crystal	symmetry	theory	result
tetragonal Fr3MnH5	I4/mcm	r2SCAN+rVV10	unsigned on-site spin magnetic moment (Mn, w/ SOC) 3.43 Bohr magnetons
orthorhombic UCm3O7	Cmcm	r2SCAN+U	unsigned on-site spin magnetic moment (U, w/ SOC) 0.81 Bohr magnetons
orthorhombic Eu5Pt4	Pnma	r²SCAN	unsigned on-site spin magnetic moment (Eu, w/ SOC) 6.71 Bohr magnetons; total spin moment M_spin with spin–orbit coupling (SOC) 34.80 μB per formula unit
monoclinic FeRuIr3	C2/m	r²SCAN	unsigned on-site spin magnetic moment (Fe, w/ SOC) 3.03 Bohr magnetons